strontium vanadium molybdenum germanide (Sr3V2MoGe3) [P2_1/c] by r2SCAN (remark: the magnetic order is undecided) => net moment 1.29 μB/formula unit
Zn3Sn5Ge2P6 [I-43m] by r2SCAN => total spin moment per formula unit 0.00 μB
NiCN2 [Cmcm] by HSE12s => total magnetization 0.00 μB per formula unit
CrSeTe [P3m1] by r2SCAN => magnetic moment 2.47 μB/formula unit
lithium barium titanium oxide (Li2BaTiO4) [I-42m] by r2SCAN => total magnetic moment per formula unit 0.00 μB
Fe12SiGe3 [Pm-3m] by PBEsol (remark: another spin order may be lower) => magnetic moment 20.14 μB/formula unit
Mn4Fe2Pd2CoNi3 [I4mm] by r2SCAN-L (remark: another spin order may be lower) => magnetic moment 25.02 μB/formula unit
cobalt aluminum germanide (CoAlGe) [P4/nmm] by PBEsol => net magnetic moment 0.39 μB per formula unit
cobalt tin tungsten oxide (Co2SnWO7) [Cm] by PBE (remark: another spin order may be lower) => total magnetization 6.00 μB per formula unit
Ir-Pd-Ni compound IrPd3Ni [Cm] by mBEEF (remark: another spin order may be lower) => total magnetization 1.76 μB per formula unit
Pd-Fe-Cu compound Pd3FeCu2 [P4/mmm] by r2SCAN+SOC => total magnetic moment 3.94 μB/formula unit
rhodium nickel tin germanide (Rh8Ni6SnGe) [Cmmm] by r2SCAN (remark: doubtful; another spin order may be lower) => magnetic moment per formula unit 9.92 μB
RbLi3S2 [C2/m] by r2SCAN => total spin moment 0.00 μB per formula unit
titanium tungsten molybdenum nitride (Ti30WMo6N39) [C2/m] by r2SCAN => magnetic moment 0.00 μB per formula unit
Cu3In3Se2S4 [P-4m2] by r2SCAN => magnetic moment 0.00 μB/formula unit
Rh-Co-Al compound RhCoAl2 [P4/mmm] by AM05 => magnetic moment 0.00 μB per formula unit
Co-Pt-Ni compound Co2PtNi3 [P3m1] by OFR2 (remark: another spin order may be lower) => magnetic moment 5.82 μB/formula unit
sodium niobium hydride (Na2NbH6) [P-62m] by r2SCAN => total magnetic moment per formula unit 0.00 μB
Fe-Ni compound Fe3Ni2 [P-3m1] by r2SCAN (remark: another spin order may be lower) => magnetic moment 10.51 μB per formula unit
Fe2Pd4SeS3 [Cm] by r2SCAN => total spin moment 0.00 μB per formula unit
yttrium nickel germanide (YNiGe) [P6_3/mmc] by r2SCAN => total magnetic moment per formula unit 0.4 μB
europium mercury phosphide (EuHg7P16) [P-6m2] by r2SCAN+rVV10 (remark: the magnetic order is undecided) => magnetic moment 7.54 μB/formula unit
Sn3SiO5 [C2] by r2SCAN+rVV10 => total magnetic moment 0.00 μB/formula unit
D03 Fe3Ge by HSE06 => magnetic moment per formula unit 8.26 μB
KFeI4 [I41/a] by r2SCAN+rVV10 => total magnetic moment 0.00 μB/formula unit
Sr3BC2H [P4/mmm] by HSE06 => total spin moment per formula unit 0.00 μB
praseodymium cobalt germanide (PrCoGe3) [I4mm] by r2SCAN (remark: other calculations of this phase find no net moment) => net magnetic moment 2.13 μB/formula unit
zirconium vanadium hydride (ZrV2H4) [I4_1/a] by r2SCAN (remark: the magnetic order is undecided) => magnetic moment 0.00 μB per formula unit
Ta-W-Al compound Ta8W2Al5 [Cmmm] by PBE => total spin moment per formula unit 0.00 μB
LiCo4Mn5Al5P5N20 [I-4] by r2SCAN => magnetic moment 12.0 μB/formula unit
Mn5SbTe2 [I4/mmm] by LDA (remark: another spin order may be lower) => total spin moment 10.68 μB/formula unit
TiNbCrN3 [Imm2] by TPSS (remark: another spin order may be lower) => magnetic moment per formula unit 2.08 μB